Q: What does r²SCAN give for ZrSb in P213?
A: The plasma energy ħω_p (r2SCAN) is 3.83 eV, the r2SCAN resistivity of a square wire of width 8 nm at 300 K is 44.5 μΩ·cm, the phonon-limited resistivity at 77 K from the Ziman formula (r2SCAN) is 3.62 μΩ·cm, the temperature coefficient of the phonon-limited resistivity at 300 K in r2SCAN is 0.36 % per K, the electron mean free time in the Drude model at 300 K is 14.3 fs and the ratio of the largest to the smallest principal resistivity calculated with r2SCAN is 1.

Task: estimate the PBE+D3(BJ) result for the (11-20) surface of Al3P2As in P3m1 (9.8 Å film).
Answer: computed E$_{g}$ 0.88 eV